F5SrY [C2/c] by r2SCAN meta-GGA => computed least direct gap 8.04 eV
CuGd2O6Ti [P2_1/m] by r2SCAN+U => computed least direct gap 1.91 eV
HgZnBr4 [I41/a] by HSE06 hybrid DFT => computed least direct gap 3.04 eV, computed band gap with spin-orbit coupling 2.88 eV, computed least direct gap with spin-orbit coupling 2.88 eV
B2Ba2Fe2MgO18P4 [P1] by HSE06 hybrid DFT => computed least direct gap 4.30 eV
pyrochlore Ge2O7Sc2 by HSE06 hybrid DFT => computed least direct gap 5.71 eV
Ca6FGe2N [Fm-3m] by HSE06 hybrid DFT => computed least direct gap 0.69 eV, computed band gap with spin-orbit coupling 0.65 eV
C2H8CaO6P2 [C2/c] by HSE06 hybrid DFT => computed least direct gap 7.53 eV, computed band gap with spin-orbit coupling 7.36 eV
Br2F2FeTl2 [C2/m] by HSE06 hybrid DFT => computed least direct gap 3.68 eV, computed band gap with spin-orbit coupling 3.30 eV
Br6GeK4 [P4/mnc] by HSE06 hybrid DFT => computed least direct gap 4.07 eV, computed band gap with spin-orbit coupling 3.90 eV
F2FrLi [C2/c] by HSE06 hybrid DFT => computed least direct gap 7.67 eV, computed band gap with spin-orbit coupling 7.36 eV, computed least direct gap with spin-orbit coupling 7.36 eV
PdSSi [Pca2_1] by HSE06 hybrid DFT => computed least direct gap 1.27 eV, computed band gap with spin-orbit coupling 0.84 eV
Ga2NiSe4 [P-3m1] by HSE06 hybrid DFT => computed least direct gap 1.69 eV
LiPuHfS4 [Imma] by HSE06 hybrid DFT => computed least direct gap 1.41 eV
Pb3Zn3V2TeO14 [P321] by GW (G₀W₀@r2SCAN) => computed least direct gap 5.21 eV, quasiparticle weight at valence top 0.77, quasiparticle weight at conduction bottom 0.83, computed band gap with spin-orbit coupling 4.58 eV, computed least direct gap with spin-orbit coupling 5.01 eV [lab value: band gap 3.68 eV (trigonal)]
Br2FeO2Tl [Pmm2] by HSE06 hybrid DFT => computed least direct gap 2.64 eV, computed band gap with spin-orbit coupling 2.34 eV
Cu2CdO4 [P42/mmc] by r2SCAN+U => computed least direct gap 0.74 eV